Simulation summary

Ag2Mg4Sr (P4_2/mnm, #136) | r2SCAN | convex hull distance ΔE_hull 0.0 meV per atom | cohesive energy 2.25 eV/atom | N(E_F) 0.41 per eV per atom | unrenormalized Sommerfeld coefficient γ_0 6.72 mJ/(mol K²) | density ρ 3.99 g/cm^3
MgEuCsS3 (Cmcm, #63) | r2SCAN+rVV10 | convex hull distance ΔE_hull 63 meV per atom | cohesive energy 4.14 eV/atom | N(E_F) 0.32 per eV per atom | unrenormalized Sommerfeld coefficient γ_0 4.44 mJ/(mol K²) | density ρ 3.86 g/cm^3
Sn4Ir3NiMg2 (P-4m2, #115) | r2SCAN | convex hull distance ΔE_hull 240 meV per atom | cohesive energy 4.36 eV/atom | N(E_F) 0.40 per eV per atom | unrenormalized Sommerfeld coefficient γ_0 9.5 mJ/(mol K²) | density ρ 9.67 g/cm^3 | ΔE_f with SOC -0.100 eV/atom
AuPt2Zr (I-4m2, #119) | r2SCAN | convex hull distance ΔE_hull 53 meV per atom | cohesive energy 6.00 eV/atom | N(E_F) 0.27 per eV per atom | unrenormalized Sommerfeld coefficient γ_0 2.56 mJ/(mol K²) | density ρ 16.7 g/cm^3 | ΔE_f with SOC -0.867 eV/atom